Q: What does DFT-PBEsol give for tetragonal Nb4Ru3PtSi8 (I-42m)?
A: The unit-cell volume is 471.7 Å³ and the number of formula units Z is 2.

Task: estimate the PET-OMat-S (machine-learned potential) result for monoclinic HfZr3Ta4Nb4 (Cm).
Answer: unit-cell volume 470.9 Å³ and number of atoms in the cell 24